[GGA-PBEsol] antifluorite rubidium selenide in #225: unit cell volume = 503.5 Å³, number of formula units Z = 4
[r2SCAN+rVV10] Cd6ZnTe7 in #160: unit cell volume (hexagonal axes, Z = 3) = 1414 Å³
[GGA-PBEsol] MnCrF5 in #15: unit cell volume = 355.7 Å³, number of formula units Z = 4, volume per atom = 12.71 Å³
[PBE0] ZrSiS (zirconium silicon sulfide) in #129: unit cell volume (6 atoms) = 100.9 Å³
[rev-vdW-DF2] MoCl6 in #229: unit cell volume (Z = 2) = 475.8 Å³, volume per atom = 33.98 Å³
[r2SCAN+rVV10] CmPdBi in #216: unit cell volume = 307.0 Å³, number of atoms in the cell = 12
[TM] B4N2PAs in #25: unit cell volume (Z = 1) = 72.12 Å³, volume per atom = 9.015 Å³
[rev-vdW-DF2] SrSnO2 in #99: unit cell volume = 67.74 Å³, number of atoms in the cell = 4
[r²SCAN] Ag2Mg(SeO3)2 in C2/m: unit cell volume = 286.2 Å³, number of formula units Z = 2, volume per atom = 13.01 Å³
[SevenNet-l3i5 (machine-learned potential)] Ba4PtO6 in #167: unit cell volume (hexagonal axes, Z = 6) = 1205 Å³
[vdW-DF-cx+U] Sr2WMoO8 in #82: unit cell volume = 349.0 Å³, number of formula units Z = 2, volume per atom = 14.54 Å³
[HSE06] NaLuGeO4 in Pnma: unit cell volume = 376.9 Å³, number of formula units Z = 4, volume per atom = 13.46 Å³
[MACE-MPA-0 (machine-learned potential)] Ta5WV4 in #123: unit cell volume (Z = 1) = 160.3 Å³
[vdW-DF-cx] Nb4Ir in #87: unit cell volume (Z = 2) = 168.6 Å³
[r²SCAN] Y5Pb3 in P63/mcm: unit cell volume (16 atoms) = 470.7 Å³
[r²SCAN] MoFePt6 in #123: unit cell volume (8 atoms) = 119.8 Å³, volume per atom = 14.97 Å³